Simulation summary

Formula & Symmetry & Method & Remark & Result \\
\hline
CsThBrCl$_4$ & Pnma, no. 62 & r2SCAN & - & total spin moment 0.00 μB per formula unit \\
IrWO$_5$ & I4mm, no. 107 & LDA & doubtful: a missing or small moment may come from starting with too little spin, or none & net magnetisation per formula unit 0.00 μ_B \\
TaIBr$_3$ & C2/m, no. 12 & HSE06+D3 & - & magnetic moment per formula unit 0.00 μB \\
Fe2Ni3Pt & C2/m & r2SCAN & - & magnetic moment 8.61 μB per formula unit \\
FeIr$_3$ & Fmmm, no. 69 & PBEsol & another spin order may be lower & magnetic moment per formula unit 2.59 μB \\
Cu$_6$MnO$_4$ & P4$_2$/nmc, no. 137 & r2SCAN & another spin order may be lower & magnetic moment 5.00 μB per formula unit \\
Cs$_2$Ca(SeO$_3$)$_2$ & R-3m, no. 166 & r2SCAN+rVV10 & - & magnetic moment per formula unit 0.00 μB \\
Pb$_5$Al$_2$Te$_8$ & P-3m1, no. 164 & r2SCAN+rVV10 & - & net magnetisation 0.00 μB per formula unit \\
Sr$_2$LaFe$_2$RuO$_9$ & P-3m1, no. 164 & PBEsol & another spin order may be lower & total magnetic moment 9.17 μB per formula unit \\
Sc$_3$RhAl$_3$Si$_2$ & P-62m, no. 189 & r2SCAN & - & total magnetic moment 0.00 μB per formula unit \\
CdCu$_3$SnSiO$_8$ & R3m, no. 160 & HSE06 & another spin order may be lower & magnetic moment 3.00 μB/formula unit \\
Nb$_2$Fe$_3$Sn & P6$_3$/mmc, no. 194 & r2SCAN & - & total magnetic moment per formula unit 0.00 μB \\
Ce$_3$O$_2$Se$_3$ & I4/mmm, no. 139 & r2SCAN & the magnetic order is undecided & magnetic moment 2.0 μB per formula unit \\
TiRhPtAl$_7$ & I4mm, no. 107 & r2SCAN & - & net magnetisation per formula unit 0.00 μ_B \\
PdCo8 & I4/mmm & PBEsol+SOC & - & magnetic moment per formula unit 13.64 μB \\
Li$_2$V$_3$Se$_4$ & P-3m1, no. 164 & r2SCAN & - & total magnetic moment per formula unit 0.00 μB \\
Ca2Al3Ge & R-3m & r2SCAN & - & net magnetisation per formula unit 0.00 μ_B \\
GdSiTe3 & C2/m & r2SCAN+rVV10 & - & total spin moment 0.00 μB/formula unit \\
Cs$_2$PdPt$_2$S$_4$ & Fmmm, no. 69 & r2SCAN+rVV10 & - & net magnetisation 0.00 μB per formula unit \\
W3Si2 & I4/mmm & r2SCAN & - & magnetic moment 0.00 μB/formula unit \\
RbCeP2S6 & P21/c & r2SCAN+rVV10 & - & magnetic moment 1.0 μB/formula unit \\
ZnSeS & P2$_1$3, no. 198 & HSEsol & - & magnetic moment per formula unit 0.00 μB \\
Th$_3$Si$_2$ & P4/mbm, no. 127 & BEEF-vdW & - & magnetic moment 0.00 μB per formula unit \\
Pu$_2$H$_2$I$_3$Br & P3m1, no. 156 & r2SCAN+rVV10 & - & magnetic moment 0.00 μB per formula unit \\
CdCoO$_2$ & P4/mmm, no. 123 & r2SCAN & another spin order may be lower & net magnetisation per formula unit 3.00 μ_B \\
MnNi$_7$ & Fm-3m, no. 225 & r2SCAN & - & total magnetic moment per formula unit 8.57 μB \\
LiY$_4$AlSi$_2$ & I4/mcm, no. 140 & PBEsol & - & net magnetisation per formula unit 0.00 μ_B \\
Sc$_2$CrInC & P4/mmm, no. 123 & r2SCAN & - & magnetic moment 0.00 μB per formula unit \\
Li$_2$BeGeS$_4$ & I-42m, no. 121 & r2SCAN & - & magnetic moment 0.00 μB/formula unit \\
GaAlN$_2$ & P3m1, no. 156 & HSE06 & - & magnetic moment 0.00 μB/formula unit \\
V$_5$Mn$_4$Cu & P4/mmm, no. 123 & r2SCAN & the magnetic order is undecided & total magnetic moment 0.00 μB per formula unit \\
Mn$_3$Ni$_4$Ge & P4/mmm, no. 123 & r2SCAN & the magnetic order is undecided & total magnetic moment 14.12 μB per formula unit \\